Calculated properties

r²SCAN's bands fitted to HSE06's (with spin-orbit coupling) run on Al2SbP (I-42d) finished: HSE06+SOC band gap of the bands used = 1.64 eV
r²SCAN's bands fitted to HSE06's (with spin-orbit coupling) run on Ca6Sn2NH (Fm-3m), temperature: 600, bands: hse06, carriers: holes, doping: 19 finished: HSE06+SOC band gap of the bands used = 0.92 eV
r²SCAN's bands fitted to HSE06's (with spin-orbit coupling) run on TlYTe2 (R-3m), temperature: 600, bands: hse06, carriers: holes, doping: 19 finished: HSE06+SOC band gap of the bands used = 0.88 eV